First-principles data

- Na3Bi2(PO4)3 [#176]: HSEsol unit-cell volume 541.2 Å³, number of formula units Z 2
- Al5P2BiSb2 [#160]: GGA-PBEsol conventional cell volume (hexagonal axes) 779.4 Å³, number of formula units Z 3
- RbTl4Cl5 [#4]: r²SCAN+rVV10 cell volume (80 atoms) 2498 Å³
- NaTl2IrF6 [#225]: r²SCAN unit-cell volume (Z = 4) 618.0 Å³
- In3Ga2As2Sb3 [C2]: SevenNet-l3i5+D3(BJ) (machine-learned potential) cell volume V 592.2 Å³, number of formula units Z 2
- Zr10SiAsSb6 [#162]: DFT-LDA cell volume 361.0 Å³, number of atoms in the cell 18, volume per atom 20.05 Å³
- cubic FeSe2: r²SCAN unit cell volume (Z = 4) 192.1 Å³
- full-Heusler HfCo2Sn: HSE conventional cell volume (Z = 4) 244.6 Å³
- Pd3Au2Zn4 [#12]: r²SCAN volume of the unit cell (18 atoms) 265.7 Å³
- RbAgC2 [#123]: vdW-DF2 conventional cell volume 112.1 Å³, number of formula units Z 1, volume per atom 28.02 Å³
- CaNi2AlGa [#119]: BEEF-vdW cell volume (Z = 2) 171.4 Å³
- SnPbSe2 [#123]: MACE-MPA-0 (machine-learned potential) cell volume V 115.9 Å³, number of atoms in the cell 4
- ordered AgGaS1.5Te0.25Se0.25 [#1]: GGA-PBE volume of the conventional unit cell 377.3 Å³, number of atoms in the cell 16, volume per atom 23.58 Å³
- rock salt BaTe: GGA-PBEsol conventional cell volume (Z = 4) 337.4 Å³
- LiCaCuZrF8 [#82]: HSE volume of the conventional unit cell 295.7 Å³, number of atoms in the cell 24, volume per atom 12.32 Å³
- Na2Cu4S3 [#12]: r²SCAN cell volume (Z = 4) 587.9 Å³, volume per atom 16.33 Å³
- Na3AuS2 [#167]: GGA-PBEsol volume of the unit cell (hexagonal axes) 830.0 Å³, number of formula units Z 6, volume per atom 23.06 Å³
- IrSe2 [P-3m1]: PBE+D3(BJ) unit cell volume (3 atoms) 58.29 Å³, volume per atom 19.43 Å³
- Ca7RuN6 [#60]: r²SCAN unit cell volume 893.8 Å³, number of atoms in the cell 56
- AuSn [#11]: PET-MAD-S 1.6 (machine-learned potential) cell volume V 89.15 Å³, number of formula units Z 2, volume per atom 22.29 Å³
- ordered RbMg0.5Hg0.5Br3 [#83]: r²SCAN conventional cell volume 319.3 Å³, number of atoms in the cell 10
- CaIr2SiGe [I4mm]: MS1 unit-cell volume (10 atoms) 171.5 Å³
- NbW2Co4 [I4mm]: PET-OMat-S (machine-learned potential) unit cell volume 188.3 Å³, number of formula units Z 2
- W2Ru3Ag3 [#38]: SCAN+rVV10 unit cell volume (Z = 2) 241.7 Å³